First-principles data

| compound | space group | case | functional | remark | result |
|---|---|---|---|---|---|
| tetragonal HgBeSe2 | #122 | at a temperature of 300 K | r2SCAN meta-GGA | - | lattice thermal conductivity 1.5 W/(m K); isotopically pure lattice thermal conductivity 1.5 W/(m K); lattice thermal conductivity in 100 nm grains 0.91 W/(m K); lattice thermal diffusivity 0.90 mm²/s; isochoric heat capacity 1.66 MJ/(m³ K); heat capacity weighted anharmonic linewidth percent of frequency 3.2 |
| Sc2Ag4In3 | P-3m1 | - | r2SCAN meta-GGA | - | states at the Fermi level 0.40 per eV per atom |
| Ba4CeMn3O12 | R-3m | - | r2SCAN+U | - | nearest neighbours (Mn–O) 1.86 Å; nearest neighbours (Ce–O) 2.21 Å; nearest neighbours (Ba–O) 2.82 Å |
| triclinic PtRhF6 | #2 | - | r2SCAN meta-GGA | - | energy above hull 36 meV/atom; cohesive energy 3.59 eV/atom; density 6.88 g/cm³; formation energy with spin-orbit coupling -1.556 eV/atom |
| orthorhombic TlH2PO3 | #33 | conduction electrons | HSE06 with spin–orbit coupling | - | Seebeck coefficient at 900 K (doping 1e+18 per cm³) -618 μV/K; Seebeck coefficient at 900 K (doping 1e+19 per cm³) -421 μV/K; Seebeck coefficient at 900 K (doping 1e+20 per cm³) -229 μV/K; Seebeck coefficient at 900 K (doping 1e+21 per cm³) -75 μV/K |
| monoclinic KBeSbSe3 | #11 | - | r2SCAN+rVV10 | - | formation energy -0.8 eV per atom |
| orthorhombic Cs2PdS2 | #71 | - | mBEEF | - | formation energy -1.0 eV per atom |
| damiaoite (PtIn2) | - | - | r2SCAN meta-GGA | - | mean on site force constant (Pt) 125 N/m; mean on site force constant (In) 100 N/m |
| tetragonal La5Pt2Bi | #140 | - | r2SCAN meta-GGA | - | electrons per atom (filled shells, La 5d) 2.1; band centre from the Fermi level (filled shells, La 5d) -1.98 eV; electrons per atom (filled shells, La 4f) 0.2; band centre from the Fermi level (filled shells, La 4f) -1.89 eV; electrons per atom (filled shells, Pt 5d) 8.8; band centre from the Fermi level (filled shells, Pt 5d) -3.58 eV |
| SmVO4 | I41/a | - | r2SCAN meta-GGA | - | mean on site force constant (Sm) 195 N/m; mean on site force constant (V) 737 N/m; mean on site force constant (O) 231 N/m |
| amorphous B67Ca33 oxide | - | - | r2SCAN+rVV10 | a learned potential made the glass | mean Born charge (B) 2.20 e; mean Born charge (Ca) 2.39 e; mean Born charge (O) -1.69 e |
| KLaTe2 | R-3m | N on Te's site, in the growth that favours it most | r2SCAN+rVV10 with HSE06 band edges | - | formation energy with Fermi level in mid gap 1.15 eV |
| CuAgAlFeS4 | I-4 | 1 + 1 superlattice | DFT-LDA | not the ground state; doubtful: it includes the strain energy of another functional's geometry | formation energy -0.6 eV per atom |
| CaLa2InO | P4/mmm | - | r2SCAN+rVV10 | - | volume 25 Å³ per atom |
| ZnSe(100)/LiCoO2(10-14) heterojunction | - | - | r2SCAN+rVV10 with HSE06 band edges | - | valence offset (film less substrate) 1.29 eV; conduction offset (film less substrate) -0.62 eV |
| orthorhombic CdSnSbAs | #24 | valence-band holes | r2SCAN with spin–orbit coupling | The undoped crystal's own electrons and holes change the coefficient by 10 μV/K or more up to 10¹⁹ per cm³ at 300 K, up to 10¹⁹ at 600 K and up to 10²⁰ at 900 K, and the second set's often at heavier doping and lower temperature too. Those values, of which some even have their sign reversed, hang on the gap, and on giving electrons and holes the same relaxation time. r2SCAN usually makes a gap too narrow. HSE06 gives these bands a gap of 0.01 eV | highest power factor over relaxation time (300 K) 5.1 ×10¹⁰ W/(m K² s); highest power factor over relaxation time (600 K) 20 ×10¹⁰ W/(m K² s); highest power factor over relaxation time (900 K) 39 ×10¹⁰ W/(m K² s) |
| tetragonal TiFe2Al5 | #139 | - | r2SCAN with spin–orbit coupling | - | orbital moments (spins along c, Ti) -0.003 μB; orbital moments (spins along a, Ti) -0.004 μB |
| Mo2SeS3 | P3m1 | Mo vacancy, site 1b at 1/3 2/3 0.49, in the growth that favours it most | r2SCAN+rVV10 with HSE06 band edges | - | formation energy with Fermi level in mid gap 4.19 eV |
| orthorhombic PuFeAl2 | #63 | - | r2SCAN meta-GGA | - | bulk modulus 90 GPa |
| monoclinic NaCu3Se2 | #12 | (001) facet | r2SCAN meta-GGA | - | surface ionization energy 3.0 eV |
| YGaS3 | Ama2 | N on S's site, site 4b at 0.25 0.28 0.23, in the growth that favours it most | r2SCAN+rVV10 with HSE06 band edges | further charges may be stable | formation energy with Fermi level in mid gap 1.75 eV |
| X2-Sc2SiO5 | - | - | DD-r2SCANH | - | theoretical band gap 7.6 eV |
| hexagonal Sc3Pd2PtGa3 | #189 | - | r2SCAN meta-GGA | - | interband ε2 (0.5 eV) 27; interband ε2 (0.75 eV) 26; interband ε2 (1 eV) 26; interband ε2 (1.25 eV) 31; interband ε2 (1.5 eV) 19; interband ε2 (2 eV) 26 |
| tetragonal MgRhGa | #107 | - | r2SCAN meta-GGA | - | formation energy -0.5 eV per atom |